DFT results

Compound; Symmetry; Case; Functional; Remark; Result; lab value
MoPd4Pt3; Pmmn; -; DFT (r2SCAN); -; "interband contribution to ε_2 at 3 eV 16; interband contribution to ε_2 at 5 eV 5.1"; -
ZrGaCuS3; Cmcm, orthorhombic; -; DFT (r2SCAN); -; "electric field gradient V_zz at Cu 0.59 ×10²¹ V/m²; quadrupole asymmetry parameter for copper 0.24; magnitude of e²qQ/h at the Cu site 3.15 MHz; highest nuclear quadrupole resonance frequency of copper 1.59 MHz; electric field gradient V_zz at Ga 1.93 ×10²¹ V/m²; quadrupole asymmetry parameter for gallium 0.29"; -
HgZnSe2; I-42d; -; HSE06 + SOC; -; "thermopower S (undoped, a direction, 600 K) -597 μV K⁻¹; thermopower S (undoped, a direction, 900 K) -390 μV K⁻¹; undoped thermopower at 600 K with ∇T along c -577 μV K⁻¹; undoped thermopower at 900 K with ∇T along c -374 μV K⁻¹"; -
Ca4P2O; I4/mmm, tetragonal; negative charge carriers (e⁻); r2SCAN + SOC; -; "S at carrier concentration 1e+18 cm⁻³ and T = 900 K -523 μV K⁻¹; S at carrier concentration 1e+19 cm⁻³ and T = 900 K -327 μV K⁻¹; S at carrier concentration 1e+20 cm⁻³ and T = 900 K -150 μV K⁻¹"; -
HfZrTiNi3PdAs4; Pm; -; DFT (r2SCAN); -; E_form -0.8 eV/atom; -
InAuY; P-62m, hexagonal; using the YPdIn cell parameters; WC; doubtful; density of electronic states g(E) within roughly 0.2 eV on either side of the Fermi level 0.321 states/eV per atom; -
ordered TiI0.5Cl1.5; Pmn21, orthorhombic; -; r2SCAN+U+rVV10 shifted to the HSE06 gap; -; "direct-transition absorption onset at α = 1 × 10⁴ cm⁻¹ 2.77 eV; calculated absorption onset energy minus bandgap 0.16 eV; α at 589 nm (direct transitions only) 0.00 per μm; limiting efficiency of a 0.5-micrometre-thick solar cell based on the direct absorption spectrum 6.0 %"; -
NbLa3O4Se2F2; Pnma, orthorhombic; -; DFT (r2SCAN); has imaginary modes; "high-frequency relative permittivity 5.36; refractive index n 2.32; Δn 0.101; below-bandgap Fresnel reflectance 0.157; electronic polarizability 29.2 Å³ per formula unit; wavenumber of the highest-lying longitudinal polar phonon 841 cm-1"; -
CaLaBi; I4/mmm; -; r2SCAN+rVV10; -; incompressibility 39 GPa; -
chalcopyrite-type BeSiP2; -; arsenic atom occupying a silicon lattice site (As_Si), Δμ at the growth limit of lowest defect ΔH_f; r2SCAN with HSE06 band edges; -; formation energy ΔE_f with the Fermi level at the center of the bandgap 0.89 eV; -
ZrSc2N3; Immm, orthorhombic; -; r2SCAN, Reuss's bound at 300 K; -; r2SCAN-calculated K_Reuss at 300 K 221.9 GPa; -
Ca4Pd7Au6; Im-3m; -; DFT (r2SCAN); -; "mean net atomic charge of Ca from Bader analysis 1.43 e; mean net atomic charge of Pd from Bader analysis -0.31 e; mean net atomic charge of Au from Bader analysis -0.59 e"; -
AgCuAl2; I-4m2; -; HISS+SOC; -; calculated band gap E_g 0.0 eV; -
PtCoO2(01-12) (R-3m)/W(110) (Im-3m) stack, coincidence cell 2; -; -; r2SCAN+rVV10; -; "W_sep 3.65 J/m2; shortest interatomic distance across the interface 1.98 Å; work function of PtCoO2 minus that of W 0.0381 eV"; -
GeO2; I41/amd, tetragonal; -; DFT (r2SCAN); -; "G 100 GPa; Young's modulus 257 GPa"; "GeO2 (amorphous): shear modulus 18 GPa; GeO2 (amorphous, glass): Young's modulus 43.3 GPa"
Au3CuBa3; Imm2, orthorhombic; -; DFT (r2SCAN); -; "first-neighbor distance r(Cu–Au) 2.58 Å; Au–Au nearest-neighbor distance 2.98 Å; first-neighbor distance r(Ba–Cu) 3.25 Å; first-neighbor distance r(Ba–Au) 3.31 Å"; -
ZrTaIr2; P4/mmm; (110) surface, 10.5 Å film; DFT (r2SCAN); -; density of electronic states g(E) within roughly 0.2 eV on either side of the Fermi level 0.920 states/eV per atom; -
Ga2CdO4; P-42m, tetragonal; -; DFT (LDA); -; "average electronic part of the relative permittivity 4.027; direction-averaged n(0) 2.007; extraordinary minus ordinary refractive index -0.037"; -
AgSb4Se7; P-3m1, trigonal; -; r2SCAN+rVV10; metallic, and in good metals electrons carry most of the heat; "B/G ratio 2.14; longitudinal elastic wave velocity (v_l) 3.19 km s⁻¹; transverse sound velocity 1.71 km s⁻¹; Debye velocity 1.91 km s⁻¹; Debye temperature (Θ_D) 193 K; κ_L,min 0.42 W/(m·K)"; -
InRuNiMg; F-43m, cubic; -; DFT (r2SCAN); -; "ε′(633 nm) -4.5; absorptive part ε_2 of the complex permittivity for 633 nm light 16"; -
ordered Mg0.2Cd0.8Te; I-4m2, tetragonal; -; r2SCAN+rVV10; -; average volume per atom 34 Å3/atom; -
Sn6Ga2Ba; P4/mmm, tetragonal; -; DFT (r2SCAN); -; "electric field gradient V_zz at Ba 0.39 ×10²¹ V/m²; quadrupole asymmetry parameter for barium 0.00; magnitude of e²qQ/h at the Ba site 2.20 MHz; highest nuclear quadrupole resonance frequency of barium 1.10 MHz; electric field gradient V_zz at Ga -1.14 ×10²¹ V/m²; quadrupole asymmetry parameter for gallium 0.00"; -
Zr8N7; C2/m, monoclinic; neutral nitrogen vacancy defect (Vac_N) (site 2 of 4), 30-atom simulation cell; DFT (r2SCAN); -; "mean radial displacement of the defect's first coordination shell (positive outward) 0.049 Å; maximum atomic displacement in the host lattice 0.057 Å"; -
Ru2NbZr; P4/mmm, tetragonal; Ru-99 Moessbauer spectrometry; DFT (r2SCAN); -; "Ru IS vs. Ru metal -0.01 mm/s; eQV_zz(Ru) 0.05 mm/s; electric field gradient V_zz at Ru 0.70 ×10²¹ V/m²; quadrupole asymmetry parameter for ruthenium 0.00"; -
La4PSe3; Cmmm, orthorhombic; -; r2SCAN+rVV10; -; "hyperbolic window width 0.00 eV; mean imaginary part of the interband dielectric function from 800 to 2500 nm 8.2"; -
BiLa3Te3; R-3, rhombohedral; negative charge carriers (e⁻); r2SCAN + SOC; The undoped crystal's own electrons and holes change the coefficient by 10 μV/K or more up to 10¹⁹ per cm³ at 600 K and up to 10²⁰ at 900 K, and the second set's often at heavier doping and lower temperature too. Those values hang on the gap, and on giving electrons and holes the same relaxation time. r2SCAN usually makes a gap too narrow. HSE06 gives these bands a gap of 0.49 eV; "S at carrier concentration 1e+18 cm⁻³ and T = 600 K -164 μV K⁻¹; S at carrier concentration 1e+19 cm⁻³ and T = 600 K -336 μV K⁻¹; S at carrier concentration 1e+20 cm⁻³ and T = 600 K -188 μV K⁻¹; S at carrier concentration 1e+21 cm⁻³ and T = 600 K -64 μV K⁻¹"; -
HfF4; P21/c, monoclinic; -; DFT (r2SCAN); -; "effective electron mass in the b direction 2.1 m_e; m_e*[100] 2.3 m_e; effective mass of electrons along the ab-plane normal 5.1 m_e"; -
film of NiSi on GaN(0001); -; -; r2SCAN with HSE06 band edges; this method failed its lab check; "electron Schottky barrier 1.14 eV; hole Schottky barrier 2.02 eV"; -
Mg3Cd3S2Te4; P1; Bi substituting for Te (site 3 of 4), 1 in 12; DFT (LDA); -; "calculated widest gap in the density of states around E_F 0.489 eV; calculated E_LUMO − E_HOMO 0.000 eV"; -
SnZnS3; R-3, rhombohedral; -; hybrid DFT (HSE06); -; E_form -0.5 eV/atom; -
V3BaO8; P-1, triclinic; -; r2SCAN+U; -; "B/G ratio 1.49; longitudinal elastic wave velocity (v_l) 4.78 km s⁻¹; transverse sound velocity 2.84 km s⁻¹; Debye velocity 3.14 km s⁻¹; Debye temperature (Θ_D) 395 K; κ_L,min 1.0 W/(m·K)"; -
Cm3AsS5Cl2; Cc; -; DFT (r2SCAN); -; calculated E_g^SOC 2.34 eV; -